tetragonal double perovskite Sr2CdWO6 (I4/m)
functional: a calculation of effective masses (r2SCAN on HSE06's structure, without spin-orbit coupling)
mean hole mass in r2SCAN: 3.82 mₑ
density-of-states mass of the electrons: 5.10 mₑ
electron mass in the lightest direction: 2.46 mₑ
electron mass in the heaviest direction: 3.70 mₑ
electrons' distance to the next band at their edge: 0.19 eV
density-of-states mass of the holes: 9.20 mₑ